Calculated properties

- Pb4Mn (Im-3m): DFT-PBEsol unit cell volume 284.3 Å³, number of formula units Z 2
- NbMoCo4 (F-43m): DFT-PBEsol unit cell volume (24 atoms) 285.0 Å³